Calculated properties

formula; space group; system; theory; result
fluorite-type CoF2; -; -; r²SCAN+U; "rms displacement along one axis at 298 K (Co) 0.076 Å; rms displacement along one axis at 298 K (F) 0.099 Å"
YInSe2; R-3m, rhombohedral; -; HSE06 hybrid DFT; computed least direct gap 2.06 eV
C16H12BrNO; P-1, triclinic; -; r²SCAN+rVV10; "bulk over shear modulus 2.86; longitudinal sound speed 3.33 km/s; transverse sound speed 1.63 km/s; mean sound speed 1.83 km/s; Debye temperature 253 K; minimum lattice thermal conductivity 0.79 W/(m K)"
Na16Al8Ta5Nb3O40; P1; -; HSE06 hybrid DFT; computed band gap 3.85 eV
Na4Pa3TaN8; R-3m, rhombohedral; -; r²SCAN + spin-orbit coupling; r2SCAN gap with the coupling 1.39 eV
Mg5NiO6; C2/m, monoclinic; calculated at 600 K; r²SCAN+U; "median free path (heat carriers) 35 nm; median speed (heat carriers) 5.4 km/s; median lifetime (heat carriers) 5.2 ps"
ZnScGaO4; R3m, rhombohedral; calculated at 600 K; r2SCAN meta-GGA; "frequency below which heat is carried in 100 nm grains (50%) 107 cm-1; frequency below which heat is carried in 100 nm grains (90%) 258 cm-1"
PdInGe; F-43m; -; r2SCAN meta-GGA; bulk modulus 99 GPa